## Dy(H2PO2)3 (C2/m)
r2SCAN+rVV10 results
remark: 4f levels left out
energy cost of exfoliation per unit area (ΔE_exf): 19.6 meV/Å²
exfoliation energy: 42 meV/atom
monolayer IP: 6.72 eV
1L electron affinity: 0.88 eV

## Na(H3PO4)(HSO4) (P21)
r2SCAN+rVV10 results
energy cost of exfoliation per unit area (ΔE_exf): 34.5 meV/Å²
exfoliation energy: 42 meV/atom
exfoliation energy of the unrelaxed monolayer: 47.2 meV/Å²
monolayer IP: 7.42 eV
1L electron affinity: 1.07 eV

## CaBiGe(OH)Se3 (C2/m)
r2SCAN+rVV10 results
energy cost of exfoliation per unit area (ΔE_exf): 24.7 meV/Å²

## UIClF (R3m)
r2SCAN+rVV10 results
energy cost of exfoliation per unit area (ΔE_exf): 12.5 meV/Å²
exfoliation energy: 48 meV/atom
ΔV_vac across the monolayer: 0.13 eV

## TiNbTe4 (Cmcm)
r2SCAN+D4 results
energy cost of exfoliation per unit area (ΔE_exf): 30.7 meV/Å²
exfoliation energy per unit area without the van der Waals term: 11.2 meV/Å²

## InGaTe (R-3m)
r2SCAN+rVV10 results
energy cost of exfoliation per unit area (ΔE_exf): 19.6 meV/Å²

## SrSn3I8 (R-3m)
r2SCAN+rVV10 results
energy cost of exfoliation per unit area (ΔE_exf): 10.9 meV/Å²
exfoliation energy: 65 meV/atom
exfoliation energy relative to a lower-energy bulk stacking: 11.1 meV/Å²